r2SCAN predicts that CuAg12Au3 in P4/mmm, no. 123 has an interband imaginary permittivity ε″ at 0.5 eV of 53, an interband imaginary permittivity ε″ at 0.75 eV of 19, an interband imaginary permittivity ε″ at 1 eV of 5.8, an interband imaginary permittivity ε″ at 1.25 eV of 2.6, an interband imaginary permittivity ε″ at 1.5 eV of 1.5 and an interband imaginary permittivity ε″ at 2 eV of 0.64.
r2SCAN predicts that ScHf2Co4Si4 in Immm, no. 71 has a magnetic moment per atom of 0.15 μ_B/atom.
HSE06 predicts that the Se(i)^0 defect in YZrPSe in R3m, no. 160 (28 atoms per supercell, pure elements as reference) (remark: doubtful: it includes the strain energy of another functional's geometry) has an energy of formation of 2.21 eV.
r2SCAN predicts that the V(Zr)^0 defect in Ba4Zr3O10 in I4/mmm, no. 139 (in the zirconium-rich limit, 4e position at fractional coordinates 0, 0, 0.14) has an energy of formation of 15.66 eV.
r2SCAN predicts that Ti4MnPd in P4/mmm, no. 123 has a mean Bader effective charge QB of Ti of 0.67 e, a mean Bader effective charge QB of Mn of -1.14 e and a mean Bader effective charge QB of Pd of -1.54 e.
HSE06+D3(BJ) predicts that ErSeI in Pmmn (+1% biaxial strain in the (001) plane, other dimensions held) (remark: not the ground state) has a maximum local spin moment of 2.999 μ_B.
r2SCAN predicts that CaMgIn2 in Fm-3m, no. 225 has an orbital-resolved DOS at EF for Ca 3d (eV⁻¹ per Ca atom) of 0.20, an orbital-resolved DOS at EF for In 5s (eV⁻¹ per In atom) of 0.091 and an orbital-resolved DOS at EF for In 5p (eV⁻¹ per In atom) of 0.31.
r2SCAN+rVV10 gives tantalum(V) fluoride (TaF5) in Pnma, no. 62 an electron effective mass of 5.00 m_e.
r2SCAN gives BaAgZn2 in R3m, no. 160 a Ba-site Vzz of -12.5 ×10²¹ V/m², an asymmetry parameter η of the Ba EFG tensor of 0.00, a Ba quadrupolar coupling magnitude of 71.6 MHz, a highest zero-field quadrupole resonance frequency of the Ba nuclei of 35.8 MHz, an Ag-site Vzz of 12.8 ×10²¹ V/m² and an asymmetry parameter η of the Ag EFG tensor of 0.00.
r2SCAN predicts that BaCu4Si2 in I4/mcm has a mean Bader effective charge QB of Ba of 1.17 e, a mean Bader effective charge QB of Cu of -0.14 e and a mean Bader effective charge QB of Si of -0.30 e.
r2SCAN predicts that Fe3Co2Ir3 in Pmmm, no. 47 has a DOS at the Fermi level (SOC included) of 0.60 per eV per atom and an atomization energy per atom with SOC of 5.33 eV per atom.
r2SCAN predicts that Ga(i) diffusion in ordered Hf0.5Zr0.5O2 in Pc, no. 7 (ordered ferroelectric, +1 charge state) has a migration energy barrier along the [1 0 0] direction of 1.60 eV, a (0 1 0) in-plane migration barrier (upper bound) of 1.87 eV and an upper bound on the 3D migration barrier of 2.01 eV.
r2SCAN+rVV10 predicts that ZrTe5 in Cmcm (at 600 K) has a κph ∥ a of 1.8 W m⁻¹ K⁻¹, a lattice contribution to the b-axis thermal conductivity of 0.34 W m⁻¹ K⁻¹ and a κ_lat (c axis) of 0.91 W m⁻¹ K⁻¹.
r2SCAN predicts that Ca2Cu3AgP4 in P-4m2, no. 115 has a Ca-site Vzz of 0.94 ×10²¹ V/m², an asymmetry parameter η of the Ca EFG tensor of 0.06, a Ca quadrupolar coupling magnitude of 0.925 MHz, a highest zero-field quadrupole resonance frequency of the Ca nuclei of 0.198 MHz, an Ag-site Vzz of -0.55 ×10²¹ V/m² and an asymmetry parameter η of the Ag EFG tensor of 0.00.
Boltzmann equation in PET-MAD, on a structure that the potential relaxed and DFT didn't gives TlCu3In6SiTe13 in R3, no. 146 (temperature: 300) a relative coherence contribution to the lattice thermal conductivity at 300 K (BTE, machine-learned potential) of 59.00 %, a 4-phonon scattering normalised by total scattering for heat-transporting modes at 300 K (phonon Boltzmann equation, MLFF) of 15.0 %, a phonon mean free path at which the normalized cumulative κL reaches 0.5 (BTE with an MLFF, T = 300 K) of 2.7 nm, a MLIP lattice thermal conductivity in the a direction at 300 K from the phonon BTE of 0.20 W m⁻¹ K⁻¹, a κ_lat along the b axis at 300 K from the phonon Boltzmann equation with a machine-learned potential of 0.20 W m⁻¹ K⁻¹ and a κL,c(300 K) from MLIP + phonon BTE of 0.25 W m⁻¹ K⁻¹.
r2SCAN gives ordered CdGeAs0.5P1.5 in C2, no. 5 (calculated at 600 K) a κph ∥ a of 4.7 W m⁻¹ K⁻¹, a lattice contribution to the b-axis thermal conductivity of 4.3 W m⁻¹ K⁻¹ and a κ_lat (c axis) of 4.9 W m⁻¹ K⁻¹.